InCuTe₂ (P3m1)
functional: DFT-r2SCAN
volume of the conventional unit cell: 120.8 Å³
number of atoms in the cell: 4
volume per atom: 30.19 Å³

SnIn₃Fe₃CoO₁₂ (R3)
functional: r²SCAN+U
unit cell volume (hexagonal axes): 681.6 Å³
number of formula units Z: 3
volume per atom: 11.36 Å³